Simulation summary

W4BC [No. 13] / PET-MAD-S 1.6 (machine-learned potential) / unit-cell volume: 152.6 Å³ / number of atoms in the cell: 12 / volume per atom: 12.72 Å³